Simulation summary

Crystal & Space group & Case & Functional & Frequency at which the normalised accumulated lattice thermal conductivity for 100 nm crystallites reaches 50% [cm-1] & Frequency at which the normalised accumulated lattice thermal conductivity for 100 nm crystallites reaches 90% [cm-1] \\
\hline
CaSn2O5 & P-1 & for T = 600 K & DFT (r2SCAN) & 86 & 351 \\
copper(III) fluoride & R-3c & for T = 300 K & DFT (r2SCAN) & 106 & 293 \\
Bi8Se9 & R-3m & for T = 300 K & r2SCAN+rVV10 & 37 & 102 \\
Mn2VS4 & P-1 & for T = 600 K & DFT (r2SCAN) & 72 & 165 \\
CuGa2AsSe2 & I-4m2 & at 600 K & DFT (r2SCAN) & 59 & 110 \\
AuScO2 & R-3m & for T = 300 K & DFT (r2SCAN) & 113 & 296 \\
copper sulfate & P21/m & for T = 300 K & r2SCAN+rVV10 & 55 & 200 \\
K6Pb2O5 & P-1 & for T = 300 K & DFT (r2SCAN) & 31 & 136 \\
Ba3LaInSe6 & R-3c & for T = 600 K & r2SCAN+rVV10 & 39 & 118 \\
LaTeCl & P4/nmm & for T = 600 K & r2SCAN+rVV10 & 71 & 183 \\
BaGd2O4 & Fd-3m & for T = 300 K & DFT (r2SCAN) & 55 & 141 \\
chalcopyrite zinc germanium nitride & - & for T = 300 K & DFT (r2SCAN) & 115 & 231 \\
Sc3SnS6 & R-3 & for T = 300 K & DFT (r2SCAN) & 54 & 185 \\
RbGeIO6 & P312 & for T = 600 K & DFT (r2SCAN) & 94 & 314 \\
Li4Ga3Si3O12Cl & P-43n & at 600 K & DFT (r2SCAN) & 60 & 101 \\
WSb2O6 & P21 & at 300 K & DFT (r2SCAN) & 59 & 362 \\